DFT results

We ran DFT-PBEsol on the Zr-Hg compound Zr3Hg in #223 (wavelength: 633, thickness: 10) and found that its average C_abs/V of a small sphere in water (λ = 400–700 nm) is 15.5 μm² per μm³, its average C_abs/V of a small sphere in water (λ = 700–1350 nm) is 2.9 μm² per μm³ and its average interband ε_2 from 800 to 2500 nm is 65.7.